[PBE] Mn1 Ni2 Pt1 in C2/m, monoclinic: unit cell volume = 103.4 Å³, number of formula units Z = 2
[r2SCAN] Rh1 Sc5 Zn4 in P4/mmm, tetragonal: unit cell volume = 181.1 Å³, number of formula units Z = 1, volume per atom = 18.11 Å³